First-principles data

With DFT-PBEsol, we obtain for RbLuIn2I6 in R3 an elastic Debye temperature of 63.79 K.
Calculations on Mg₁₄NiCoO₁₆ in #123 with r2SCAN+U yield an electron density of states mass of 21 m_e, an effective density of conduction states at 300 K of 2.4e+21 per cm³, a distance to the next conduction band of its spin of 0.36 eV, a hole mass of 15 m_e, a hole density of states mass of 14 m_e and an effective density of valence states at 300 K of 1.3e+21 per cm³.
With r2SCAN+rVV10, we obtain for PtAgBr₆ in #12 (remark: doubtful: it includes the strain energy of another functional's geometry) a formation energy of -0.5 eV/atom.
With HSE06 with spin–orbit coupling, we obtain for the Ge/Si₀.₄₆₈₇₅Ge₀.₅₃₁₂₅ heterojunction (substrate: Si₀.₀₃Ge₀.₉₇(001)) an electron barrier from the first layer into the second of -0.301 eV, a hole barrier from the first layer into the second of 0.284 eV, a calculated first layer's gap of 0.715 eV and a calculated second layer's gap of 0.698 eV.